Calculated properties

[r²SCAN+rVV10] lithium tellurite (Li2TeO3) [#15], at 600 K: cubic forces at classical thermal displacements percent of harmonic = 27, four phonon percent of heat carrying phonons scattering = 16, tunnelling percent of conductivity = 16